Simulation summary

Ba2RhZn3 (P63/mmc) / DFT (r2SCAN) / magnetization M: 0.00 μ_B/atom
CuMnO3 (P-1) / DFT-PBE / magnetization M: 0.40 μ_B/atom
B2 MgTm / DFT (r2SCAN) (remark: 4f moments left out) / magnetization M: 0.00 μ_B/atom
Rh$_{2}$RbSb$_{2}$ (I4/mmm, no. 139) / DFT (r2SCAN) / magnetization M: 0.00 μ_B/atom
Be$_{2}$NaKF$_{6}$ (P-1, no. 2) / r²SCAN+rVV10 / magnetization M: 0.00 μ_B/atom
HfCaF$_{6}$ (P-31c, no. 163) / DFT (r2SCAN) / magnetization M: 0.00 μ_B/atom
LaLiCs$_{2}$I$_{6}$ (P2$_{1}$/c, no. 14) / r²SCAN+rVV10 / magnetization M: 0.00 μ_B/atom
ZnRhLa (Pnma, no. 62) / DFT (r2SCAN) / magnetization M: 0.00 μ_B/atom
HgRbF$_{3}$ (I4/mcm, no. 140) / DFT (r2SCAN) / magnetization M: 0.00 μ_B/atom
InCaSbTe$_{3}$ (C2/m, no. 12) / rev-vdW-DF2 / magnetization M: 0.00 μ_B/atom
Co$_{2}$LiO$_{3}$ (P-3m1, no. 164) / r²SCAN+U+rVV10 / magnetization M: 0.00 μ_B/atom
GaNi$_{4}$As (Pmn2$_{1}$, no. 31) / DFT (r2SCAN) / magnetization M: 0.00 μ_B/atom